Simulation summary

With PET-OMat-S (machine-learned potential), we obtain for TaRuCo (P6_3/mmc) a unit cell volume of 83.38 Å³ and a number of formula units Z of 2. Calculations on Co3PtPdNi7 (Pmmm) with EAM (force field) yield a cell volume (Z = 1) of 139.1 Å³. Calculations on GdRh3Hg3Ge4 (P-6m2) with PBE+U yield a volume of the conventional unit cell (Z = 1) of 207.7 Å³ and a volume per atom of 18.88 Å³. With PBE, we obtain for Tb2Fe15Ga2C3 (R-3m) a unit cell volume (hexagonal axes, Z = 3) of 818.4 Å³. Calculations on DyY2Si6 (R-3m) with PBEsol yield a unit cell volume (hexagonal axes, 27 atoms) of 496.8 Å³. With MACE-MPA-0 (machine-learned potential), we obtain for Bi2Sb4As3Se3 (P-1) a conventional cell volume (12 atoms) of 327.3 Å³. Calculations on ZrPd3Si3 (Cmcm) with PBE yield a unit cell volume (28 atoms) of 429.2 Å³ and a volume per atom of 15.33 Å³. Calculations on TaNbW2 (Fm-3m) with PBEsol yield a cell volume (16 atoms) of 263.4 Å³.